formula	symmetry	theory	result
C<sub>22</sub>H<sub>12</sub>Cl<sub>2</sub>	No. 14	r²SCAN+rVV10	electron mass parallel to the b-axis 0.84 mₑ; CB effective mass m<sub>e</sub>* at 17° from the a* direction 18 mₑ
K2Ca(CO3)2	R-3m	r2SCAN	effective mass of conduction electrons within the a–b plane 0.74 mₑ; electron effective mass along the c axis 1.3 mₑ
Li<sub>3</sub>Ni<sub>3</sub>IO<sub>8</sub>	No. 166	r²SCAN+U	effective mass of conduction electrons within the a–b plane 0.74 mₑ; electron effective mass along the c axis 0.66 mₑ
KSn2VBr8	P-1	r²SCAN+U+rVV10	effective electron mass along a direction 4° from [010] 26 mₑ
Rb<sub>2</sub>SrThO<sub>4</sub>	No. 10	r2SCAN	electron mass parallel to the b-axis 0.48 mₑ; CB effective mass m<sub>e</sub>* at 6° from the a* direction 0.56 mₑ; electron effective mass in a direction tilted 6 degrees from the c axis 0.70 mₑ
Ag<sub>2</sub>Ti<sub>2</sub>P<sub>2</sub>S<sub>11</sub>	No. 62	r²SCAN+rVV10	electron mass parallel to the b-axis 0.51 mₑ; a-axis electron effective mass 14 mₑ; electron effective mass along the c axis 50 mₑ
YNbPd<sub>2</sub>Sn<sub>2</sub>	No. 31	r2SCAN	electron effective mass along the c axis 0.52 mₑ; a-axis electron effective mass 0.78 mₑ; electron mass parallel to the b-axis 1.6 mₑ
CaRh<sub>3</sub>O<sub>6</sub>	No. 11	r2SCAN	electron effective mass in a direction tilted 5 degrees from the c axis 8.9 mₑ; electron mass parallel to the b-axis 15 mₑ